DFT results

Compound; Symmetry; Case; Theory; Effective volume of one added sulfur atom [Å³]; Total magnetic moment of the cell with one extra S atom relative to the pristine cell [Bohr magnetons]
BiIn4Te3; I4/mmm; interstitial S atom (S_{i}); r2SCAN+rVV10; 40.0; 0.00